Simulation summary

## InCrFBrCl in Pmmm, 1 + 1 superlattice
CHGNet 0.3.0 (machine-learned potential) results
remark: doubtful: it relaxed to a cell whose proportions differ from the given one's by over 8%
volume: 24.7 Å³/atom